DFT results

PET-OMat-S (machine-learned potential) gives Ta2NbIr3Ga3 in Amm2, #38 (Amm2 chemical order, 67% hetero-pairs) a ΔE relative to the Amm2 ordered structure (0% unlike pairs) of 0.559 meV/atom.